{"formula": "orthorhombic K3AuGe4 (potassium gold germanide)", "sg": "Pmmn, orthorhombic", "xc": "r2SCAN + SOC", "remark": "The undoped crystal's own electrons and holes change the coefficient by 10 μV/K or more up to 10¹⁸ per cm³ at 900 K, and the second set's often at heavier doping and lower temperature too. Those values hang on the gap, and on giving electrons and holes the same relaxation time. r2SCAN usually makes a gap too narrow. HSE06 gives these bands a gap of 1.13 eV", "intrinsic a-axis thermopower at 600 K [μV K⁻¹]": -475, "intrinsic a-axis thermopower at 900 K [μV K⁻¹]": -322, "intrinsic Seebeck coefficient along the b axis at 600 K [μV K⁻¹]": -869, "intrinsic Seebeck coefficient along the b axis at 900 K [μV K⁻¹]": -622, "undoped c-axis Seebeck coefficient at 600 K [μV K⁻¹]": 328, "undoped c-axis Seebeck coefficient at 900 K [μV K⁻¹]": 252}
{"formula": "trigonal Nb3TeI4Cl3", "sg": "P3m1, trigonal", "xc": "r2SCAN+rVV10", "calculated Eg [eV]": 0.93}
{"formula": "tetragonal intermetallic Ta5WMn4", "sg": "P4/mmm, tetragonal", "xc": "r²SCAN", "formation enthalpy [eV per atom]": -0.09}
{"formula": "monoclinic Cs2TiSe4 (cesium titanium selenide)", "sg": "C2/m, monoclinic", "xc": "r2SCAN+rVV10", "electron effective mass [mₑ]": 5.60}
{"formula": "orthorhombic SrAu6InSb2 (strontium gold indium antimonide)", "sg": "Cmcm, orthorhombic", "xc": "r²SCAN", "worst-axis resistivity scaling figure of merit ρ0 × λ [×10⁻¹⁶ Ω m²]": 67.4}
{"formula": "glassy Ga0.46Zn0.37W0.17Ox", "xc": "r2SCAN+rVV10", "remark": "a learned potential made the glass", "ε∞": 3.69, "static dielectric constant κ": 11.5}
{"formula": "rhombohedral Sb2Po2Te", "sg": "R-3m, rhombohedral", "xc": "r2SCAN+rVV10", "cell volume per atom [A^3/atom]": 34.0}
{"formula": "monoclinic Hf2ZrNi3PdAs4", "sg": "Pm, monoclinic", "xc": "r²SCAN", "calculated band gap including spin-orbit coupling [eV]": 0.00}
{"formula": "orthorhombic intermetallic MnPd2", "sg": "Pnma, orthorhombic", "case": "at 600 kelvin", "xc": "r²SCAN", "median mean free path of heat carriers [nm]": 5.3, "median velocity of the phonons responsible for heat conduction [km s⁻¹]": 2.3, "median relaxation time of heat-carrying phonons [ps]": 2.1}
{"formula": "V2WMo3", "sg": "Cmmm", "xc": "r²SCAN", "real permittivity ε′ at 633 nm": -2.2, "imaginary part of the dielectric function at 633 nm": 26}
{"formula": "trigonal TlBiZnCl6 (thallium bismuth zinc chloride)", "sg": "P-31c, trigonal", "xc": "r2SCAN+rVV10", "magnitude of e²qQ/h at the Cl site [MHz]": 17.8, "highest NQR transition frequency for Cl [MHz]": 9.22}
{"formula": "crystalline HfLu on a-ZrO2, interfacial oxygen 4.5 nm⁻²", "xc": "r2SCAN with HSE06 band edges", "remark": "a learned potential made the glass; doubtful", "hole injection barrier [eV]": 4.39}